With r2SCAN, we obtain for CuPtCo2O4 [P2/c] (at 2 GPa) a distance from Cu to its farthest first-shell neighbor of 1.918 angstrom and a relative volume change of -0.896 %.
Calculations on Al7Cu4Co [Cmm2, orthorhombic] (external pressure of 4 GPa) with r2SCAN yield a distance from Cu to its farthest first-shell neighbor of 2.585 angstrom and a relative volume change of -2.988 %.